| crystal | space group | theory | VB1–VB2 splitting in the spin channel of the VBM [eV] |
|---|---|---|---|
| Li₄CoO₄ (lithium cobalt oxide) | P-1, No. 2 | r2SCAN+U | 0.01 |